Q: What does r2SCAN give for the hexagonal SrRh₆Si₃As(101̄1) surface [P6̄m2]?
A: The r2SCAN-calculated adsorption energy E_ads for CO is -2.65 eV.

Task: estimate the r2SCAN result for monoclinic Hf₂Ti₄Sn₃N₃ [C2/c].
Answer: EFG tensor eigenvalue Vzz for Hf 5.86 ×10²¹ V/m², Hf-site field-gradient asymmetry parameter 0.01, absolute value of eQV_zz/h at the hafnium nucleus 477 MHz and highest Hf NQR frequency 102 MHz

Q: What does r2SCAN give for the tetragonal TaCo₄Al₃(114) surface [I4/mmm]?
A: The electron work function is 4.73 eV.

Q: What does revPBE0 give for trigonal Sn₂As₂Te₅ [P3̄m1] ((0001) plane strained biaxially by -2%) (remark: doubtful)?
A: The calculated direct band gap is 0.861 eV.

Task: estimate the HSE03 result for NbAl2 [P2/m].
Answer: density of states within about 0.2 eV of the Fermi energy 0.452 states/eV per atom

Task: estimate the r2SCAN result for monoclinic Sr₆RhAg₂ [P2₁/c] (remark: metallic, and in good metals electrons carry most of the heat).
Answer: B/G 2.35, longitudinal sound velocity vL 2.74 km/s, transverse speed of sound 1.43 km/s, vm 1.60 km/s, Debye temperature 141 K and minimum lattice thermal conductivity 0.27 W m⁻¹ K⁻¹

Task: estimate the r2SCAN+U result for monoclinic Rb₃PuF₆ [P2₁/c].
Answer: calculated bandgap 2.31 eV

Task: estimate the r2SCAN + SOC result for n-type carriers in orthorhombic K₃LiP₂O₇ [C222₁].
Answer: thermopower S with 1e+18 carriers/cm³ at 300 K -409 μV/K, thermopower S with 1e+19 carriers/cm³ at 300 K -217 μV/K and thermopower S with 1e+20 carriers/cm³ at 300 K -71 μV/K

Q: What does HSE06 give for trigonal Sc₂CuGa₃ [P3m1]?
A: The C33 is 153.2 GPa, the C44 is 79.39 GPa, the Hill-averaged Poisson ratio is 0.192, the longitudinal sound velocity vl (polycrystalline) is 5.670 km/s, the transverse sound velocity vt of the polycrystalline aggregate is 3.501 km/s and the ΘD (elastic) is 443.6 K.

Task: estimate the r2SCAN+rVV10 result for monoclinic La₅S₇ [C2/m].
Answer: unscreened Drude ħω_p 1.86 eV, minimum unscreened plasma energy over polarizations 0.89 eV, lowest bulk plasmon energy 1.06 eV, threshold photon energy ħω_ib for interband absorption 2.23 eV, transparency window width above the plasmon energy 1.17 eV and solar absorptivity of the opaque material 79 %

Task: estimate the r2SCAN+rVV10 result for triclinic C₁₂H₃₂Cl₂MgN₄O₆ [P1̄].
Answer: elastic constant C44 5.2 GPa, elastic constant C55 8.2 GPa, elastic constant C66 6.1 GPa, elastic constant C14 0.0 GPa, elastic constant C15 3.6 GPa and elastic constant C16 -1.4 GPa

Task: estimate the r2SCAN+rVV10 result for tetragonal Sn₄SbTe₅ [I4/m].
Answer: Sb 5p-band center vs. EF (occupied states) -3.70 eV, number of electrons in occupied 5s states per Te atom 1.8, Te 5s-band center vs. EF (occupied states) -12.03 eV, number of electrons in occupied 5p states per Te atom 4.2 and Te 5p-band center vs. EF (occupied states) -3.61 eV